Simulation summary

According to Boltzmann equation in PET-OMAD, on a structure that the potential relaxed and DFT didn't, beta-AuSe (space group C2/m) (temperature: 300) (remark: without scattering by electrons) has a lattice thermal conductivity along b at 300 K by the Boltzmann equation in a learned potential of 7.06 W/(m K) and a lattice thermal conductivity along c at 300 K by the Boltzmann equation in a learned potential of 3.94 W/(m K).